Calculated properties

CsVP<sub>2</sub>S<sub>7</sub> (C2) by r²SCAN -> volume of the conventional unit cell 572.5 Å³, number of atoms in the cell 22, volume per atom 26.02 Å³
cubic MgZrF<sub>6</sub> by r²SCAN -> volume of the conventional unit cell (32 atoms) 505.9 Å³
Sc<sub>2</sub>AlN<sub>3</sub> (Immm) by LDA -> volume of the conventional unit cell (12 atoms) 120.4 Å³, volume per atom 10.03 Å³
MoSbAs (Cmc2<sub>1</sub>) by r²SCAN -> volume of the conventional unit cell 233.6 Å³, number of atoms in the cell 12, volume per atom 19.46 Å³
MgBeS<sub>2</sub> (P3m1) by r2SCANh -> volume of the conventional unit cell 67.08 Å³, number of formula units Z 1
InN by LDA -> volume of the conventional unit cell (4 atoms) 61.08 Å³
CaIrFeGe<sub>2</sub> (I-4m2) by r²SCAN (remark: doubtful) -> volume of the conventional unit cell 176.6 Å³, number of formula units Z 2
NiAu3 (P4/mmm) by HSE06 -> volume of the conventional unit cell (Z = 1) 62.90 Å³
Co<sub>3</sub>Pd (Pmmm) by PBEsol -> volume of the conventional unit cell 46.77 Å³, number of atoms in the cell 4
WTaGeSi<sub>3</sub> (Cm) by PET-MAD-S 1.6 (machine-learned potential) -> volume of the conventional unit cell 171.1 Å³, number of atoms in the cell 12
CsCl-type LiHg (Pm-3m) by PBE -> volume of the conventional unit cell 37.34 Å³, number of formula units Z 1
BeZn<sub>2</sub>Te<sub>3</sub> (P3m1) by PET-MAD-S 1.6+D3(BJ) (machine-learned potential) -> volume of the conventional unit cell 156.4 Å³, number of formula units Z 1, volume per atom 26.07 Å³